Q: What does r2SCAN, harmonic give for Li2Mg3Si2 (R3m) (element: Li)?
A: The minimum optical phonon frequency at q = 0 (r2SCAN, imaginary given as negative) is 136 cm^-1, the ω_max(Γ) (r2SCAN, no LO-TO splitting) is 400 cm^-1, the lowest r2SCAN vibrational frequency among modes that double the unit cell (negative for an imaginary mode) is 83 cm^-1, the largest-magnitude imaginary frequency in the r2SCAN phonon spectrum (shown as negative, 0 if none) is 0 cm^-1, the ω_max (r2SCAN) is 422 cm^-1 and the r2SCAN phonon frequency averaged over all modes is 245 cm^-1.

Q: What does r2SCAN, harmonic give for tetragonal In2 O1 Y4 (I4/mmm) (element: O)?
A: The minimum optical phonon frequency at q = 0 (r2SCAN, imaginary given as negative) is 56 cm^-1, the ω_max(Γ) (r2SCAN, no LO-TO splitting) is 410 cm^-1, the lowest r2SCAN vibrational frequency among modes that double the unit cell (negative for an imaginary mode) is 20 cm^-1, the largest-magnitude imaginary frequency in the r2SCAN phonon spectrum (shown as negative, 0 if none) is 0 cm^-1, the ω_max (r2SCAN) is 450 cm^-1 and the r2SCAN phonon frequency averaged over all modes is 148 cm^-1.

Q: What does r2SCAN, harmonic give for tetragonal Au3 Ba1 Si1 (P4/nmm)?
A: The minimum optical phonon frequency at q = 0 (r2SCAN, imaginary given as negative) is -7 cm^-1, the ω_max(Γ) (r2SCAN, no LO-TO splitting) is 297 cm^-1, the lowest r2SCAN vibrational frequency among modes that double the unit cell (negative for an imaginary mode) is -18 cm^-1, the largest-magnitude imaginary frequency in the r2SCAN phonon spectrum (shown as negative, 0 if none) is -18 cm^-1 and the ω_max (r2SCAN) is 304 cm^-1.

Q: What does r2SCAN, harmonic give for Ag3TaTe4 (P-43m)?
A: The minimum optical phonon frequency at q = 0 (r2SCAN, imaginary given as negative) is 36 cm^-1, the ω_max(Γ) (r2SCAN, no LO-TO splitting) is 199 cm^-1, the lowest r2SCAN vibrational frequency among modes that double the unit cell (negative for an imaginary mode) is 17 cm^-1, the largest-magnitude imaginary frequency in the r2SCAN phonon spectrum (shown as negative, 0 if none) is 0 cm^-1, the ω_max (r2SCAN) is 203 cm^-1 and the r2SCAN phonon frequency averaged over all modes is 109 cm^-1.

Q: What does r2SCAN+rVV10, harmonic give for trigonal Si1 Te2 (P-3m1)?
A: The minimum optical phonon frequency at q = 0 (r2SCAN, imaginary given as negative) is 82 cm^-1, the ω_max(Γ) (r2SCAN, no LO-TO splitting) is 327 cm^-1, the lowest r2SCAN vibrational frequency among modes that double the unit cell (negative for an imaginary mode) is 20 cm^-1, the largest imaginary phonon frequency from dispersion-corrected r2SCAN (given as negative, 0 if none) is 0 cm^-1, the ω_max (r2SCAN) is 332 cm^-1 and the r2SCAN phonon frequency averaged over all modes is 145 cm^-1.